Q: What does r2SCAN give for Be1 Ca1 O4 Si1 in No. 8?
A: The E_f is -3.13 eV per atom.

Task: estimate the r2SCAN result for B1 Ca3 Ir2 in No. 15.
Answer: ħω_p (intraband, unscreened) 3.34 eV, minimum Drude plasma frequency over polarization directions 2.07 eV, lowest plasmon energy 10.93 eV, quasi-static Q_LSPR (−ε1/ε2) at 633 nm 0.21 and solar-weighted absorptance of an optically thick sample 51 %

Task: estimate the r2SCAN with spin–orbit coupling result for electrons as charge carriers in Mg1 N6 Si2 Sr4 in No. 70.
Answer: maximum PF/τ at room temperature with a Seebeck coefficient of at least 100 μV/K in magnitude 2.5 ×10¹⁰ W/(m K² s) and maximum PF/τ at 600 K with a Seebeck coefficient of at least 100 μV/K in magnitude 12 ×10¹⁰ W/(m K² s)

Q: What does r2SCAN with HSE06 band edges give for lithium incorporated on the silver sublattice (Li_{Ag}) in Ag1 I3 O8 in No. 30 (2a position, fractional coordinates 0, 0, 0, equilibrated with the crystal's decomposition phases)?
A: The formation energy at the VBM for charge state 0 is 0.18 eV, the formation energy at the VBM for charge state -1 is 3.01 eV and the formation energy at the VBM for charge state -2 is 4.51 eV.